| compound | space group | case | theory | remark | result |
|---|---|---|---|---|---|
| ZnSn2Cd2Se5 | #160 | - | HSE06 | - | computed VBM–CBM gap 0.00 eV |
| RbCl2 | #139 | (110) biaxial strain, ε∥ = +3%, ε⊥ = 0 | HSE06 | - | computed min. direct gap 4.330 eV; total energy per atom referenced to zero strain 4.043 meV per atom; mean in-plane stress (negative in compression) 0.518 GPa |
| C18H20Cl6N2O2Pt | #2 | - | r2SCAN+rVV10 | - | E_f -0.30 eV/atom |
| Ti3ZnSr4O12 | #229 | - | r2SCAN | - | Vzz at the Sr nucleus -0.48 ×10²¹ V/m²; asymmetry parameter of the electric field gradient at Sr 0.00; magnitude of the Sr quadrupole coupling constant 3.55 MHz; highest ν_NQR(Sr) 0.592 MHz; Vzz at the Zn nucleus 0.00 ×10²¹ V/m²; Vzz at the Ti nucleus -1.56 ×10²¹ V/m² |
| TiK2Br4I2 | #12 | - | M08-HX | - | computed min. direct gap 5.132 eV |
| AlGa2PSb2 | #156 | (10-10) biaxial strain, ε = +1% | r2SCAN | - | lowest q = 0 optical phonon frequency ν_opt (minus sign if imaginary) 48.11 cm⁻¹ |
| Pt4PdCr | #47 | - | r2SCAN | - | density of states at the Fermi level 1.28 per eV per atom |
| Ti3HfO8 | #2 | - | r2SCAN + SOC | - | valence-band spin-splitting energy 0.00 meV; valence-band spin-splitting strength αv 0.00 eV Å; conduction-electron spin splitting 0.00 meV; conduction-band spin-splitting coefficient α 0.00 eV Å |
| Pm-3m Ni3Si(110) on I-42d AgGaS2(101) | - | - | r2SCAN+rVV10 | this method failed a lab check: work of separation | ideal work of separation 2.24 J/m2 |
| Al8Ir2V | #71 | - | r2SCAN | - | n(V 3d) per atom summed over filled states 4.2; centroid of the occupied V 3d PDOS (EF = 0) -1.54 eV; n(Ir 5d) per atom summed over filled states 8.2; centroid of the occupied Ir 5d PDOS (EF = 0) -3.69 eV; n(Al 3p) per atom summed over filled states 2.2; centroid of the occupied Al 3p PDOS (EF = 0) -4.35 eV |
| BaNi2P4 | Fddd | - | r2SCAN | - | Vzz at the Ba nucleus 5.66 ×10²¹ V/m²; asymmetry parameter of the electric field gradient at Ba 0.53; magnitude of the Ba quadrupole coupling constant 32.3 MHz; highest ν_NQR(Ba) 16.9 MHz; Vzz at the Ni nucleus -1.85 ×10²¹ V/m²; asymmetry parameter of the electric field gradient at Ni 0.22 |
| TiS on a 3C-SiC(110) substrate | - | - | r2SCAN | - | γ_int 2.73 J/m2 |
| Cs3Rb3CaCl8 | R-3m | - | r2SCAN+rVV10 | - | distance between the nearest calcium and chlorine atoms 2.76 Å; distance between the nearest rubidium and chlorine atoms 3.24 Å; distance between the nearest cesium and chlorine atoms 3.41 Å |
| SnP2O7 | #2 | - | r2SCAN | - | elastic modulus c11 97.6 GPa; elastic modulus c12 46.1 GPa; elastic modulus c13 13.0 GPa; elastic modulus c22 101 GPa; elastic modulus c23 3.6 GPa; elastic modulus c33 91.1 GPa |
| Ni21Sn2P6 | Fm-3m | - | r2SCAN | metallic, and in good metals electrons carry most of the heat | Pugh's ductility index (B/G) 3.32; longitudinal speed of sound 5.89 km s⁻¹; transverse wave speed cT 2.73 km s⁻¹; average sound velocity 3.08 km s⁻¹; θD 406 K; κph,min 1.2 W/mK |
| PaCe3Na4Se8 | #166 | - | r2SCAN+rVV10 | - | E_f -1.82 eV/atom |
| AlGa3P4 | #121 | Ga(i) | r2SCAN with HSE06 band edges | - | ZPL of the conduction-band-to-defect transition (initial charge state +2) 1.73 eV; dFC (electron capture, initial charge state +2) 0.20 eV; luminescence peak if a centre of charge +2 captures an electron radiatively 1.54 eV; luminescence band width at 300 K for capture of an electron by the defect with charge +2 0.25 eV |
| Ca2Mg4Se3S3 | P2/m | 1 + 1 superlattice | PBEsol | - | average volume per atom 20.4 Å³ per atom |
| PtHF6 | #12 | - | r2SCAN+rVV10 | - | mean net atomic charge of Pt from Bader analysis 2.31 e; mean net atomic charge of H from Bader analysis 0.75 e; mean net atomic charge of F from Bader analysis -0.51 e |
| B2 CdCa | - | - | r2SCAN | - | density 4.56 g/cm³; energy relative to competing phases -41 meV per atom; cohesive energy 1.96 eV/atom; electronic density of states at the Fermi level N(EF) 0.59 per eV per atom |
| VO | #59 | - | r2SCAN+U | - | OH adsorption free energy -0.76 eV; overpotential for the oxygen evolution reaction (OER) 1.83 V; ΔG_O* − ΔG_OH* 0.06 eV |
| Sc4CN | #10 | - | r2SCAN | - | number of electrons per f.u. not assigned to any atom 0.22 |
| GaB4N2P3 | #160 | - | vdW-DF | - | mean density of states in a window of roughly ±0.2 eV centred on EF 0.126 states/eV per atom |
| AuBa2 | #225 | - | OFR2 | - | average volume per atom 39.7 Å³ per atom |